HSE06 predicts that MgBe$_{3}$Te$_{4}$ in Pmc2$_{1}$ has a calculated E$_{g}$ of 2.92 eV.

r2SCAN predicts that Sr$_{2}$Ni$_{3}$CuSb$_{4}$ in P$\bar{4}$m2 has a Re ε$_{r}$ at 633 nm wavelength of -1.1 and an ε″(633 nm) of 6.4.

r²SCAN+rVV10 gives InGaAsP in I2$_{1}$2$_{1}$2$_{1}$ a density ρ of 5.06 g/cc, an energy relative to competing phases of 36 meV/atom and an atomization energy per atom of 3.47 eV/atom.

r²SCAN+rVV10 predicts that the neutral Na vacancy in Na$_{2}$PaBr$_{6}$ in P4$_{2}$/mnm (Na-rich limit) has a formation energy of the unrelaxed defect of 2.74 eV and a Δμ$_{tot}$ of -1 μB.

r²SCAN+rVV10 predicts that AgInTeS in Cc has an ω$_{max}$ of 325 1/cm, a maximum ω$_{LO}$(Γ) of 325 1/cm, an average phonon frequency of 136 1/cm, a Debye temperature from the mean phonon frequency of 261 K, a largest phonon band gap of 41 1/cm and a ZPE of 25.3 meV/atom.

PBEsol gives CaInAlGe$_{2}$ in P3m1 a calculated E$_{g}$ of 0.00 eV.

r2SCAN gives TaNbB$_{3}$ in Cmcm an absorption cross section per unit volume of a small sphere in water from 400 to 700 nm of 16 μm²/μm³ and an absorption cross section per unit volume of a small sphere in water from 700 to 1350 nm of 4.4 μm²/μm³.

r²SCAN+rVV10 gives a-Zr$_{30.5}$Al$_{3.4}$O$_{66.1}$ (remark: a learned potential made the glass) a Cahill–Pohl κ$_{min}$ at 300 K of 1.1 W/m·K, a κ$_{min}$ (Cahill-Pohl, high-T limit) of 1.2 W/m·K, a longitudinal sound speed c$_{L}$ of 5.96 km/s and a shear-wave velocity V$_{S}$ of 3.01 km/s.

r²SCAN, with independent particles predicts that Hf$_{3}$Rh$_{4}$Si$_{4}$ in Immm has an extinction coefficient k of the film at 193 nm of 1.96, a n$_{film}$(193 nm) of 2.22 and a thickness for OD 3 at 193 nm of 53 nm.

r2SCAN predicts that the (021) face of Pd$_{3}$Ag$_{6}$Au$_{2}$ in P$\bar{1}$ has an electron work function of 4.69 eV.

r²SCAN+U predicts that LaZn$_{3}$Ti$_{4}$O$_{12}$ in Im$\bar{3}$ has a magnetization M of 0.05 μB per atom.

full matrix elements in PBEsol, on HSE06's bands predicts that chalcopyrite MgSiP$_{2}$ has a full-matrix-element hole mobility of 260 cm² V⁻¹ s⁻¹.

HSE06 gives a defect pair of Ca replacing Hf and F in an interstitial position in baddeleyite-type HfO$_{2}$ (remark: Ca_Hf–F_i(-1) can rearrange into a lower defect; the host may rearrange around Ca_Hf–F_i(-1); Ca_Hf–F_i can rearrange into a lower defect; the host may rearrange around Ca_Hf(0); F_i can rearrange into a lower defect) a binding energy of the complex for $\mathrm{Ca_{Hf}}^{×}$ + $\mathrm{F_{i}}$′ → ($\mathrm{Ca_{Hf}}$-$\mathrm{F_{i}}$)′ (> 0 is attractive) of 1.93 eV.

r2SCAN gives TbAgPb in P6$_{3}$mc a plasma frequency ω$_{p}$ of 1.88 eV, an RMS Fermi velocity of 5.20 ×10⁵ m/s, a ρ·λ of 80.8 ×10⁻¹⁶ Ω m², a lowest plasma frequency ω$_{p}$ of 1.32 eV, an ω$_{p}$,max of 2.11 eV and a resistivity scaling figure of merit ρλ for the best axis of 67.2 ×10⁻¹⁶ Ω m².

r2SCAN gives Sr3AgSn3 in C2/m an elastic stiffness constant C$_{46}$ of 2.1 GPa.

r²SCAN+rVV10 gives amorphous germanium-arsenic-selenium (38 at.% Ge, 19 at.% As and 43 at.% Se) (remark: a learned potential made the glass; this method failed its lab check; its conductivities tend to be low) a thermal conductivity (Allen-Feldman, 100 K) of 0.163 W/m·K, a thermal conductivity (Allen-Feldman, 150 K) of 0.175 W/m·K, a thermal conductivity (Allen-Feldman, 200 K) of 0.180 W/m·K, a thermal conductivity (Allen-Feldman, 250 K) of 0.183 W/m·K, a thermal conductivity (Allen-Feldman, 400 K) of 0.186 W/m·K and a thermal conductivity (Allen-Feldman, 500 K) of 0.186 W/m·K.

r²SCAN with HSE06 band edges predicts that Al on Si's site in Ba4MgSi2N6 in Fddd (remark: further charges may be stable) has an E(0/−) - E$_{VBM}$ of 0.60 eV and an E$_{CBM}$ - E(0/−) of 1.96 eV.

r2SCAN gives CrFe$_{6}$Ge in P4/mmm a Ge quadrupolar coupling magnitude of 1.80 MHz and a highest pure quadrupole resonance frequency of germanium of 0.300 MHz.

GAM predicts that RuS$_{2}$ in P4$_{2}$/mnm has a softest optical mode frequency at q = 0 (negative if unstable) of 32.61 1/cm.

r²SCAN+SOC predicts that Hf$_{2}$Co$_{6}$B in P4/mmm has a spin-only magnetisation of 0.33 T.

In experiments on unstrained YSi2 (phase not stated), the band gap is 0 eV (metallic, no gap). HSE06 predicts that AlB2-type YSi$_{2}$ (+2% uniaxial strain parallel to [0001]) has a calculated E$_{g}$ of 0.00 eV.

r2SCAN gives Ca$_{8}$Mg in I4/mmm a density ρ of 1.59 g/cc, an energy relative to competing phases of 26 meV/atom, an atomization energy per atom of 2.05 eV/atom and a total DOS at the Fermi energy of 1.05 per eV per atom.

r²SCAN shifted to the HSE06 gap predicts that Ag3IrF6 in P21/c has a refractive index along the b axis at 589 nm of 1.85, a RI at 589 nm (9° from the c axis) of 1.86 and a n(589 nm) nearly ⊥ bc of 1.89.

r2SCAN gives ZrRh$_{2}$ in P6$_{3}$/mmc a partial DOS of Zr 4d states at E$_{F}$ per eV and Zr atom of 0.25 and a partial DOS of Rh 4d states at E$_{F}$ per eV and Rh atom of 0.55.

r2SCAN gives orthorhombic SrPbO3 in Pnma an elastic stiffness constant C$_{44}$ of 50.9 GPa, an elastic stiffness constant C$_{55}$ of 60.5 GPa and an elastic stiffness constant C$_{66}$ of 66.4 GPa.

HSE06+SOC gives electrons in SrGa2P2 in R-3m a Seebeck coefficient α for a doping density of 1e+18/cm³ at 300 K of -520 μV K⁻¹, a Seebeck coefficient α for a doping density of 1e+19/cm³ at 300 K of -324 μV K⁻¹, a Seebeck coefficient α for a doping density of 1e+20/cm³ at 300 K of -144 μV K⁻¹ and a Seebeck coefficient α for a doping density of 1e+21/cm³ at 300 K of -38 μV K⁻¹.

r2SCAN predicts that YPt4GaAl2 in R-3m has a G-modulus of 63.7 GPa, an elastic modulus (E) of 167 GPa, a ν of 0.31, a density ρ of 12.2 g/cc, a bulk modulus under hydrostatic loading of 143 GPa and a universal elastic anisotropy (A$_{U}$) of 0.27.

r2SCAN predicts that K$_{2}$(H$_{6}$TeO$_{6}$)(NO$_{3}$)$_{2}$·2H$_{2}$O in P2$_{1}$/c has a b-axis hole effective mass of 26 mₑ.

PBEsol gives Sr replacing Y in M'-YTaO$_{4}$ in P2/c (1-in-4 replacement) (remark: doubtful: the moment doesn't fit the electron count, so bands are partly filled on this k-mesh) a net magnetic moment of the simulation cell (spin only) of 0.801 μB and a largest local magnetic moment (spin contribution) of 0.068 μB.

r²SCAN shifted to the HSE06 gap predicts that RaGd$_{2}$F$_{8}$ in C2/m has a RI at 589 nm (36° from the c axis) of 1.55, a n (λ = 589 nm, E at 27° to a) of 1.56 and a refractive index along the b axis at 589 nm of 1.57.

r2SCAN gives RbLiHgF$_{4}$ in P2$_{1}$/m a convex hull distance ΔE$_{hull}$ of 45 meV/atom, an atomization energy per atom of 3.31 eV/atom, a density ρ of 5.66 g/cc and a formation enthalpy with spin-orbit coupling of -2.406 eV/atom.

HSE06 predicts that holes in HoBi2O4Br in P4/mmm has a Seebeck coefficient α for a doping density of 1e+18/cm³ at 600 K of 663 μV K⁻¹, a Seebeck coefficient α for a doping density of 1e+19/cm³ at 600 K of 465 μV K⁻¹, a Seebeck coefficient α for a doping density of 1e+20/cm³ at 600 K of 273 μV K⁻¹ and a Seebeck coefficient α for a doping density of 1e+21/cm³ at 600 K of 119 μV K⁻¹.